DFT results

We ran r²SCAN on InAlP2Se8 [P222, orthorhombic] (remark: signs depend on the cell's orientation) and found that its SHG coefficient d14 is 10.7 pm/V.